With GGA-PBEsol, we obtain for In$_4$AsN$_3$ in #215 a mass per unit volume of 6.568 g/cm3, a mean nearest-neighbour distance of 2.251 angstrom, a unit-cell edge length a of 5.262 angstrom, an avg. distance from As to its 4 NNs of 2.488 angstrom and an avg. distance from N to its 4 NNs of 2.217 angstrom.

With GGA-PBE, we obtain for GaPtZr in #62 a mass per unit volume of 11.02 g/cm3, a ΔE vs. competing phases of 50 meV per atom, a cohesive energy per atom of 5.72 eV atom⁻¹ and an electronic DOS g(E$_F$) of 0.66 per eV per atom.

Calculations on AuK$_2$H$_5$ in #123 with GGA-PBE yield a mass per unit volume of 3.19 g/cm3, a ΔE vs. competing phases of 39 meV per atom and a cohesive energy per atom of 2.12 eV atom⁻¹.

Calculations on TaAgCl$_7$ in #74 with r²SCAN+rVV10 yield a mass per unit volume of 3.67 g/cm3, a ΔE vs. competing phases of 204 meV per atom, a cohesive energy per atom of 3.39 eV atom⁻¹ and an electronic DOS g(E$_F$) of 0.32 per eV per atom.

With GGA-PBE, we obtain for ordered Ta$_{0.5}$Nb$_{0.5}$NiB in #31 a mass per unit volume of 10.32 g/cm3, a ΔE vs. competing phases of -5 meV per atom, a cohesive energy per atom of 6.80 eV atom⁻¹ and an electronic DOS g(E$_F$) of 0.13 per eV per atom.

With r²SCAN, we obtain for RaK$_2$ in #194 a mass per unit volume of 2.24 g/cm3, a ΔE vs. competing phases of 72 meV per atom, a cohesive energy per atom of 0.98 eV atom⁻¹ and an electronic DOS g(E$_F$) of 0.85 per eV per atom.

With r²SCAN, we obtain for MoTi$_2$Si$_6$ in #21 a mass per unit volume of 4.85 g/cm3, a ΔE vs. competing phases of 12 meV per atom, a cohesive energy per atom of 5.29 eV atom⁻¹ and an electronic DOS g(E$_F$) of 0.26 per eV per atom.

Calculations on calcite-type InBO3 in R-3c with r²SCAN yield a mass per unit volume of 5.49 g/cm3, a ΔE vs. competing phases of -90 meV per atom and a cohesive energy per atom of 5.71 eV atom⁻¹.

Calculations on W$_6$Ta$_3$Na$_2$H$_{10}$ in #139 with r²SCAN yield a mass per unit volume of 12.11 g/cm3, a cohesive energy per atom of 4.67 eV atom⁻¹ and an electronic DOS g(E$_F$) of 0.31 per eV per atom.

With GGA-PBE, we obtain for Ti$_3$Sc$_2$B$_4$N$_3$ in #164 a mass per unit volume of 4.58 g/cm3, a cohesive energy per atom of 6.84 eV atom⁻¹ and an electronic DOS g(E$_F$) of 0.14 per eV per atom.

With r²SCAN, we obtain for Cu$_2$Mg$_3$Li$_3$ in #119 a mass per unit volume of 2.67 g/cm3, a cohesive energy per atom of 2.21 eV atom⁻¹ and an electronic DOS g(E$_F$) of 0.314 per eV per atom.

With r²SCAN, we obtain for cesium octahydridotriborate in #36 a mass per unit volume of 2.04 g/cm3, a ΔE vs. competing phases of 48 meV per atom and a cohesive energy per atom of 3.44 eV atom⁻¹.

Calculations on PbRa$_2$TeO$_6$ in #148 with r²SCAN yield a mass per unit volume of 8.74 g/cm3, a ΔE vs. competing phases of -37 meV per atom and a cohesive energy per atom of 4.56 eV atom⁻¹.

Calculations on Bi$_4$O$_5$Se in #15 with r²SCAN+rVV10 yield a mass per unit volume of 9.45 g/cm3, a ΔE vs. competing phases of 34 meV per atom and a cohesive energy per atom of 3.91 eV atom⁻¹.

With r²SCAN, we obtain for cubic Laves phase Ir$_2$Gd a mass per unit volume of 16.62 g/cm3, a ΔE vs. competing phases of -168 meV per atom, a cohesive energy per atom of 6.92 eV atom⁻¹ and an electronic DOS g(E$_F$) of 0.45 per eV per atom.

With r²SCAN, we obtain for PbSr$_2$Na$_2$O$_5$ in #2 a mass per unit volume of 5.54 g/cm3, a ΔE vs. competing phases of 29 meV per atom and a cohesive energy per atom of 4.33 eV atom⁻¹.

With r²SCAN, we obtain for IrCa$_2$H$_6$ in #225 a mass per unit volume of 4.89 g/cm3, a ΔE vs. competing phases of 17 meV per atom, a cohesive energy per atom of 3.48 eV atom⁻¹ and an electronic DOS g(E$_F$) of 0.15 per eV per atom.

Calculations on ordered Na$_{1.75}$Li$_{0.25}$Se in #215 with GGA-PBEsol yield a mass per unit volume of 2.681 g/cm3, a mean nearest-neighbour distance of 2.869 angstrom, a unit-cell edge length a of 6.692 angstrom, an avg. distance from Li to its 4 NNs of 2.811 angstrom and an avg. distance from Na to its 4 NNs of 2.911 angstrom.

With r²SCAN, we obtain for Be$_3$Co$_4$As in #229 a mass per unit volume of 7.53 g/cm3, a cohesive energy per atom of 4.34 eV atom⁻¹ and an electronic DOS g(E$_F$) of 0.21 per eV per atom.

With r²SCAN, we obtain for PdSrH in #63 a mass per unit volume of 5.93 g/cm3, a cohesive energy per atom of 3.28 eV atom⁻¹ and an electronic DOS g(E$_F$) of 0.287 per eV per atom.

With GGA-PBEsol, we obtain for ZnCu$_2$Zr$_2$ in #127 a mass per unit volume of 7.55 g/cm3 and an electronic DOS g(E$_F$) of 1.02 per eV per atom.

Calculations on Al$_2$ZnLi$_2$ in #166 with r²SCAN yield a mass per unit volume of 2.95 g/cm3, a ΔE vs. competing phases of 82 meV per atom, a cohesive energy per atom of 2.48 eV atom⁻¹ and an electronic DOS g(E$_F$) of 0.33 per eV per atom.

Calculations on PdBa$_2$ in #164 with r²SCAN yield a mass per unit volume of 4.52 g/cm3, a ΔE vs. competing phases of -19 meV per atom, a cohesive energy per atom of 3.18 eV atom⁻¹ and an electronic DOS g(E$_F$) of 0.46 per eV per atom.

Calculations on Mo$_2$FeCs$_6$O$_{10}$ in #1 with r²SCAN+U yield a mass per unit volume of 3.97 g/cm3 and a ΔE vs. competing phases of 33 meV per atom.